With r²SCAN+rVV10, we obtain for GaF3·3H2O (space group R3m) an energy above the hull (EAH) of 0.0 meV per atom, an atomization energy per atom of 3.84 eV per atom and a ρ_calc of 2.68 g cm⁻³.
With r2SCAN, we obtain for NaTlCaF6 (space group P42nm) an energy above the hull (EAH) of 40 meV per atom, an atomization energy per atom of 4.13 eV per atom, a ρ_calc of 4.55 g cm⁻³ and a formation energy with SOC of -2.949 eV per atom.
Calculations on K4Mn2O7 (space group C2/m) with r²SCAN+U yield an energy above the hull (EAH) of 39 meV per atom and a ρ_calc of 2.87 g cm⁻³.
Calculations on Ga2Te2S (space group Imm2) with r²SCAN+rVV10 yield an energy above the hull (EAH) of 35 meV per atom, an atomization energy per atom of 3.33 eV per atom, a ρ_calc of 5.01 g cm⁻³ and a formation energy with SOC of -0.495 eV per atom.
With r²SCAN+rVV10, we obtain for BaSiSe3 (space group C2/m) an energy above the hull (EAH) of 22 meV per atom, an atomization energy per atom of 4.36 eV per atom and a ρ_calc of 4.72 g cm⁻³.
With r²SCAN+rVV10, we obtain for C17H16N2 (space group I41) an energy above the hull (EAH) of 173 meV per atom, an atomization energy per atom of 5.09 eV per atom and a ρ_calc of 1.18 g cm⁻³.
Calculations on C10H10Li2O8S2 (space group P21/c) with r²SCAN+rVV10 yield an energy above the hull (EAH) of 151 meV per atom, an atomization energy per atom of 4.88 eV per atom and a ρ_calc of 1.73 g cm⁻³.
Calculations on CuIn5Se8 (space group P-42m) with r²SCAN+rVV10 yield an energy above the hull (EAH) of 1 meV per atom, an atomization energy per atom of 3.42 eV per atom and a ρ_calc of 5.48 g cm⁻³.
Calculations on Cs2ThS3 (space group C2/m) with r²SCAN+rVV10 yield an energy above the hull (EAH) of 0.0 meV per atom, an atomization energy per atom of 4.80 eV per atom, a ρ_calc of 4.87 g cm⁻³ and a formation energy with SOC of -1.940 eV per atom.
Calculations on Na2BaCeCl8 (space group P2/m) with r²SCAN+rVV10 yield an energy above the hull (EAH) of 65 meV per atom, an atomization energy per atom of 3.98 eV per atom and a ρ_calc of 3.11 g cm⁻³.
Calculations on CuCrO4 (space group C2/c) with r2SCAN yield an energy above the hull (EAH) of 51 meV per atom, an atomization energy per atom of 4.52 eV per atom and a ρ_calc of 3.43 g cm⁻³.
With r²SCAN+U, we obtain for K2Fe(SO4)2·2H2O (space group P-1) an energy above the hull (EAH) of 0.0 meV per atom and a ρ_calc of 2.71 g cm⁻³.
Calculations on NH4MnBr3 (space group P63) with r²SCAN+U+rVV10 yield an energy above the hull (EAH) of 6 meV per atom and a ρ_calc of 3.34 g cm⁻³.
With r2SCAN, we obtain for Ca3Al2N4 (space group P212121) an energy above the hull (EAH) of 0.0 meV per atom, an atomization energy per atom of 4.96 eV per atom and a ρ_calc of 3.12 g cm⁻³. Experiment gives Ca3Al2N4 (monoclinic, second polymorph) a density of 3.166 g/cm³ (single crystal, calculated from X-ray cell).
With r²SCAN+rVV10, we obtain for Pd2GeO6 (space group C2/m) an energy above the hull (EAH) of 76 meV per atom, an atomization energy per atom of 4.23 eV per atom and a ρ_calc of 6.31 g cm⁻³.
Calculations on C12HNF10 (space group C2) with r²SCAN+rVV10 yield an energy above the hull (EAH) of 331 meV per atom, an atomization energy per atom of 5.29 eV per atom and a ρ_calc of 2.23 g cm⁻³.